r²SCAN+rVV10 run on glassy B-N (32 at.% N, balance B, 3.021 g/cc) (remark: a learned potential made the glass; this method failed its lab check; its conductivities tend to be low) finished: Allen-Feldman thermal conductivity at 300 K = 2.19 W/(m·K), 300 K thermal diffusivity = 0.835 mm²/s
r²SCAN+rVV10 run on glassy Ti-Bi-O (cation ratio Ti:Bi = 83:17) (remark: a learned potential made the glass; this method failed its lab check; its conductivities tend to be low) finished: Allen-Feldman thermal conductivity at 300 K = 1.04 W/(m·K), 300 K thermal diffusivity = 0.404 mm²/s